1. Ba2SnTiO6 in Fm-3m: hybrid DFT (HSE06) cell volume V 531.1 Å³, number of atoms in the cell 40
2. Pd5SnAs2 in Immm: HSE12s cell volume V (Z = 2) 267.6 Å³, volume per atom 16.73 Å³